Computed values

With r2SCAN shifted to the HSE06 gap, we obtain for Se1 V1 [P63/mmc] a refractive index at 589 nm (across c) of 3.04 and a refractive index at 589 nm (along c) of 3.28. With r2SCAN+rVV10 shifted to the HSE06 gap, we obtain for Br1 La1 O5 Te2 [I4/mmm] a refractive index at 589 nm (across c) of 2.56 and a refractive index at 589 nm (along c) of 2.32. With r2SCAN+U shifted to the HSE06 gap, we obtain for F8 V2 Zr1 [C2/m] a refractive index at 589 nm (nearly perpendicular to the ab plane) of 1.56, a refractive index at 589 nm (at 6° from a) of 1.67 and a refractive index at 589 nm (along b) of 1.69. Calculations on Na3Np2PuS6 [C2/m] with r2SCAN shifted to the HSE06 gap yield a refractive index at 589 nm (along b) of 1.35, a refractive index at 589 nm (at 40° from c) of 2.32 and a refractive index at 589 nm (at 21° from a) of 2.81. Calculations on Ga1 Nb4 Se2 Te6 [Imm2] with r2SCAN+rVV10 shifted to the HSE06 gap yield a refractive index at 589 nm (along a) of 3.35, a refractive index at 589 nm (along b) of 3.22 and a refractive index at 589 nm (along c) of 3.50. With r2SCAN+rVV10 shifted to the HSE06 gap, we obtain for I1 K2 Na1 O1 [P4/mmm] a refractive index at 589 nm (across c) of 1.83 and a refractive index at 589 nm (along c) of 1.81. With r2SCAN shifted to the HSE06 gap, we obtain for SrCu2TiS4 [I222] a refractive index at 589 nm (along a) of 3.11, a refractive index at 589 nm (along b) of 3.19 and a refractive index at 589 nm (along c) of 2.89. Calculations on RbNaIrBr6 [P312] with r2SCAN+rVV10 shifted to the HSE06 gap yield a refractive index at 589 nm (across c) of 1.94 and a refractive index at 589 nm (along c) of 1.56. Calculations on Ga4 In1 S7 [Pmn21] with r2SCAN+rVV10 shifted to the HSE06 gap yield a refractive index at 589 nm (along a) of 2.55, a refractive index at 589 nm (along b) of 2.59 and a refractive index at 589 nm (along c) of 2.64. With r2SCAN shifted to the HSE06 gap, we obtain for B3 Cs1 O9 Sr4 [Ama2] a refractive index at 589 nm (along a) of 1.75, a refractive index at 589 nm (along b) of 1.74 and a refractive index at 589 nm (along c) of 1.76. With r2SCAN+rVV10 shifted to the HSE06 gap, we obtain for CuPt-ordered InGaAs2 [R3m] a refractive index at 589 nm (across c) of 3.96 and a refractive index at 589 nm (along c) of 3.91. Calculations on C4H12N2O10Se2V2 [P21/c] with r2SCAN+rVV10 shifted to the HSE06 gap yield a refractive index at 589 nm (along b) of 1.86, a refractive index at 589 nm (at 37° from c) of 1.96 and a refractive index at 589 nm (at 10° from a) of 2.10.